Calculated properties

Task: estimate the r2SCAN meta-GGA result for BaCu2Te4Ti (P3121).
Answer: volume of the unit cell (24 atoms) 746.2 Å³

Q: What does r2SCAN meta-GGA give for A-site-ordered perovskite CaCu3O12Ti4?
A: The volume of the unit cell is 403.2 Å³ and the number of atoms in the cell is 40.

Q: What does BLYP give for Al4Co2RhRu (I4/mmm)?
A: The unit cell volume is 210.9 Å³ and the number of formula units Z is 2.

Q: What does PBE0 give for NaCl-type CaSe?
A: The unit cell volume is 210.1 Å³, the number of formula units Z is 4 and the volume per atom is 26.26 Å³.

Q: What does r2SCAN meta-GGA give for B2Ir2Rb (I4/mmm)?
A: The unit cell volume (10 atoms) is 193.4 Å³.

Task: estimate the HSE06 hybrid DFT result for SSc3Zn (Pm-3m).
Answer: cell volume V (5 atoms) 108.5 Å³

Q: What does r2SCAN+D3(BJ) give for S4Se2Sn2W (P-6m2)?
A: The unit cell volume (Z = 1) is 203.8 Å³ and the volume per atom is 22.64 Å³.

Q: What does optB88-vdW give for AsHfLa (P4/nmm)?
A: The unit-cell volume is 148.6 Å³ and the number of formula units Z is 2.

Q: What does HSE06 hybrid DFT give for Br2ClIn2Rb (I4/mmm)?
A: The unit cell volume is 449.6 Å³ and the number of atoms in the cell is 12.

Q: What does DFT-LDA give for AlAsGa3Sb3 (Pmm2)?
A: The cell volume V is 211.6 Å³, the number of atoms in the cell is 8 and the volume per atom is 26.45 Å³.

Task: estimate the r2SCAN meta-GGA result for Al2InN5Sc2 (R-3m).
Answer: unit cell volume (hexagonal axes) 313.1 Å³ and number of formula units Z 3

Task: estimate the DFT-LDA result for PTa (P-62m).
Answer: unit-cell volume 103.2 Å³ and number of formula units Z 3

Task: estimate the SevenNet-0 (machine-learned potential) result for GaKOS (Pmm2).
Answer: unit cell volume (4 atoms) 84.86 Å³

Task: estimate the PET-MAD-S 1.6 (machine-learned potential) result for K2O6WZr (P4/mmm).
Answer: volume of the conventional unit cell 133.4 Å³ and number of formula units Z 1

Q: What does r2SCAN meta-GGA give for Ba2Cu (C2/m)?
A: The unit cell volume (12 atoms) is 520.6 Å³ and the volume per atom is 43.38 Å³.

Q: What does r2SCAN meta-GGA give for N2TiZn (P-4m2)?
A: The conventional cell volume (Z = 1) is 47.64 Å³.